{"formula": "β-gallia", "sg": "#12", "xc": "AMSET without the carriers' screening of phonons (r²SCAN's bands fitted to HSE06's, with spin-orbit coupling)", "electron mobility at 900 K (AMSET) [cm²/(V s)]": 18, "maximum n-type power factor at 900 K (AMSET) [μW/(cm K²)]": 2.5, "Seebeck coefficient calculated with AMSET at 900 K and an electron concentration of 10¹⁹ cm⁻³ [uV/K]": -257, "maximum figure of merit zT under electron doping at 900 K using an assumed lattice thermal conductivity": 0.18, "μe (AMSET, 900 K, second-best axis) [cm²/(V s)]": 18, "polar optical phonon scattering rate of electrons in the pure crystal at 900 K [per ps]": 327.2}